Simulation summary

Q: What does r2SCAN+rVV10 give for Hf$_3$VS$_8$ in C2/m, No. 12?
A: The field gradient Vzz (V) is 1.66 ×10²¹ V/m², the field gradient's asymmetry (V) is 0.23, the quadrupole coupling size (V) is 2.08 MHz and the highest NQR line (V) is 0.444 MHz.

Task: estimate the SevenNet-0 (machine-learned potential) result for Zr$_4$GaO$_2$S in P$\bar{6}$m2, No. 187.
Answer: lowest optical phonon at the zone centre (negative if imaginary) 38.58 cm⁻¹

Task: estimate the r2SCAN+rVV10 result for CaMg$_3$Bi$_3$ in R$\bar{3}$, No. 148.
Answer: formation energy -0.5 eV per atom

Q: What does HSE06+D3 give for Sb5O7I in P21/c?
A: The calculated least direct gap is 3.55 eV.
Experiment gives it an optical gap of 3.3 eV (2MC, single crystal, 298 K, optical absorption edge).